| Crystal | Symmetry | Functional | Result |
|---|---|---|---|
| aluminum monotelluride (AlTe) | P63/mmc | HSE06+D3 | volume of the unit cell (8 atoms) 235.8 Å³; volume per atom 29.47 Å³ |
| Ni3Ga2Ge | P-62m | DFT-r2SCAN | volume of the unit cell (Z = 1) 84.54 Å³; volume per atom 14.09 Å³ |
| Cs2RbKH4 | Cmmm | OFR2 | volume of the unit cell (16 atoms) 444.7 Å³ |
| cyanogen chloride (CNCl) | Pmmn | HSE06+D3 | volume of the unit cell (Z = 2) 122.8 Å³ |
| Hg3ZnS2Se2 | Cmm2 | DFT-r2SCAN | volume of the unit cell 415.8 Å³; number of atoms in the cell 16 |
| CaPbTi2O6 | P4mm | DFT-PBE | volume of the unit cell 133.7 Å³; number of atoms in the cell 10 |
| K2LiScCl6 | Fm-3m | DFT-r2SCAN | volume of the unit cell 996.2 Å³; number of atoms in the cell 40; volume per atom 24.91 Å³ |
| BeZn3Te4 | P-4m2 | r2SCAN+D3(BJ) | volume of the unit cell 212.4 Å³; number of atoms in the cell 8; volume per atom 26.55 Å³ |
| CeH2Cl6 | C2/c | r2SCAN+rVV10 | volume of the unit cell 871.6 Å³; number of formula units Z 4 |
| Zr4TeSe3 | Pmm2 | DFT-PBEsol | volume of the unit cell (8 atoms) 162.2 Å³ |
| FeNi | P-6m2 | EAM (force field) | volume of the unit cell 22.61 Å³; number of formula units Z 1 |
| SnW2O8 | Cmmm | CHGNet 0.3.0 (machine-learned potential) | volume of the unit cell 268.6 Å³; number of formula units Z 2 |
| RbLi4AsI2 | P4/mmm | r2SCAN+rVV10 | volume of the unit cell 208.9 Å³; number of atoms in the cell 8 |
| CdIn4P4Se | R3m | vdW-DF-cx | volume of the unit cell (hexagonal axes, 30 atoms) 802.0 Å³; volume per atom 26.73 Å³ |
| HfPt3Zr4N2 | Fmmm | MS-B86bl | volume of the unit cell (40 atoms) 668.0 Å³ |
| Ca2ZrTiN4 | P4mm | r2SCAN+SOC | volume of the unit cell 117.5 Å³; number of formula units Z 1 |
| BaSn | R-3m | DFT-PBEsol | volume of the unit cell (hexagonal axes, 6 atoms) 233.6 Å³; volume per atom 38.94 Å³ |
| molybdenum dinitride (MoN2) | Fd-3m | DFT-HSE06 | volume of the unit cell 597.8 Å³; number of atoms in the cell 24; volume per atom 24.91 Å³ |
| Pb3Bi2S6 | Cmcm | SCAN | volume of the unit cell (Z = 4) 1149 Å³; volume per atom 26.11 Å³ |
| Hg4S3Te | P-4m2 | Stillinger-Weber (force field) | volume of the unit cell 216.0 Å³; number of atoms in the cell 8 |
| GeF4 | C2/c | HSE06+D3 | volume of the unit cell 313.5 Å³; number of formula units Z 4; volume per atom 15.68 Å³ |
| Hf9Ta3Re2 | P63/mmc | DFT-PBEsol | volume of the unit cell (28 atoms) 562.8 Å³; volume per atom 20.10 Å³ |
| BaAu2Si | R3m | HISS | volume of the unit cell (hexagonal axes) 303.1 Å³; number of atoms in the cell 12 |
| Th2AgSb3 | P-4m2 | DFT-PBEsol | volume of the unit cell (6 atoms) 165.4 Å³ |
| BaMgHfTiO6 | F-43m | DFT-PBEsol | volume of the unit cell 508.5 Å³; number of atoms in the cell 40 |
| Cs2NaVTe4 | Fddd | r2SCAN+rVV10 | volume of the unit cell 2699 Å³; number of atoms in the cell 64 |
| Al2SnTe | I-42d | r2SCAN+rVV10 | volume of the unit cell 480.2 Å³; number of formula units Z 4 |
| Li2BeCl4 | Pmn21 | r2SCAN0 | volume of the unit cell 291.5 Å³; number of atoms in the cell 14 |
| Ba2SrCaSe3S | Pm | SevenNet-l3i5 (machine-learned potential) | volume of the unit cell 257.1 Å³; number of atoms in the cell 8 |
| TaS2 | R-3m | PBE+D3(BJ) | volume of the unit cell (hexagonal axes, Z = 3) 171.1 Å³ |
| Ni3Sn3Bi | Cm | DFT-r2SCAN | volume of the unit cell (Z = 2) 259.5 Å³; volume per atom 18.54 Å³ |
| CsHgIn2Sb3 | P42/mmc | r2SCAN+rVV10 | volume of the unit cell (Z = 2) 521.5 Å³; volume per atom 37.25 Å³ |